DFT results

With r2SCAN+rVV10, we obtain for Tl3NbSe4 (I-43m) a magnetic moment per formula unit of 0.00 μB. With DFT (PBE), we obtain for HgAs2O6 (P-31m, #162) a net moment per formula unit of 0.00 μB.